crystal, symmetry, functional, result
BaPb3, R-3m, optB88-vdW, "volume of the conventional unit cell (hexagonal axes, Z = 9) 1321 Å³"
tetragonal lanthanum orthoniobate (LaNbO4), I41/a, GGA-PBEsol, cell volume V 331.0 Å³; number of atoms in the cell 24
tetragonal CaMgIn, P4/nmm, r²SCAN, unit cell volume 167.6 Å³; number of formula units Z 2
cubic ZrTi3Pd4Sn4, P-43m, GGA-PBEsol, volume of the conventional unit cell 235.9 Å³; number of formula units Z 1